the Ni-Ag compound Ni5Ag (space group No. 123) was studied in r2SCAN, where its conventional cell volume equals 70.01 Å³ and its number of atoms in the cell equals 6. ordered Mg0.75Cd0.25O (space group No. 156) was studied in rMS-RPBEl, where its conventional cell volume (8 atoms) equals 107.3 Å³. Within AM05, calcium aluminum telluride (CaAl2Te4) (space group No. 97) is found to have a conventional cell volume (14 atoms) of 433.9 Å³ and a volume per atom of 30.99 Å³. elpasolite Cs2LiLaBr6 (space group Fm-3m) was studied in r²SCAN+rVV10, where its conventional cell volume (Z = 4) equals 1402 Å³. Within optB88-vdW, bixbyite gadolinium oxide is found to have a conventional cell volume (80 atoms) of 1269 Å³. Within r2SCAN, the Ta-Nb-Al compound TaNb2Al (space group No. 131) is found to have a conventional cell volume (8 atoms) of 139.3 Å³ and a volume per atom of 17.41 Å³. CdZn4S5 (space group I-4) was studied in r²SCAN+rVV10, where its conventional cell volume equals 407.0 Å³ and its number of formula units Z equals 2. Within r2SCAN, Li4B3N3Se2 (space group R32) is found to have a conventional cell volume (hexagonal axes, Z = 3) of 498.6 Å³ and a volume per atom of 13.85 Å³.